First-principles data

formula & symmetry & functional & remark & result \\
\hline
rhombohedral MgLiH3 & #148 & DFT (r2SCAN) & - & magnetic moment 0.00 μB per formula unit \\
rhombohedral Lu2TlCl7 & #146 & hybrid DFT (HSE06) & - & magnetic moment 0.00 μB per formula unit \\
trigonal Cu3BeO4 & #156 & DFT (PBEsol) & - & magnetic moment per formula unit 0.17 μB \\
Lu2RhZn & Fm-3m & DFT (PBE) & - & total magnetic moment 0.00 μB per formula unit \\
TiMn2Pt3Sb3 & Amm2 & DFT (r2SCAN) & - & total spin moment 0.00 μB/formula unit \\
MgAlPS & Pmc21 & DFT (r2SCAN) & - & magnetic moment 0.00 μB/formula unit \\
tetragonal PtFe7 & #139 & PBEsol+SOC & another spin order may be lower & net magnetic moment 18.81 μB per formula unit \\
hexagonal Be3Cu & #194 & DFT (PBE) & - & magnetic moment 0.00 μB per formula unit \\
orthorhombic Y2TeSe2 & #71 & rev-vdW-DF2 & - & net moment per formula unit 0.00 μB \\
rhombohedral Al3VSc2 & #166 & DFT (PBEsol) & the magnetic order is undecided & net magnetic moment 1.00 μB per formula unit \\
kesterite Ag2ZnGeS4 & I-4 & DFT (r2SCAN) & - & total magnetic moment 0.00 μB per formula unit \\
rhombohedral Ag2Sr2Te & #166 & r2SCAN+rVV10 & - & magnetic moment per formula unit 0.00 μB \\
FrGdZnS3 & Cmcm & r2SCAN+rVV10 & - & total spin moment 0.00 μB/formula unit \\
half-Heusler NiDySb & - & LDA+U & other calculations of this phase find no net moment & total magnetic moment per formula unit 4.99 μB \\
CsCl-type GaRu & - & LAK & - & magnetic moment 0.29 μB/formula unit \\
trigonal MoBaAsO6 & #163 & hybrid DFT (HSE06) & another spin order may be lower & magnetic moment 1.00 μB/formula unit \\